LiGePSe (R3m) was studied in r²SCAN, where its unit cell volume (hexagonal axes) equals 257.9 Å³, its number of formula units Z equals 3 and its volume per atom equals 21.49 Å³.

Ba3InRu2O9 (P63/mmc) was studied in r²SCAN, where its unit cell volume (Z = 2) equals 423.3 Å³ and its volume per atom equals 14.11 Å³.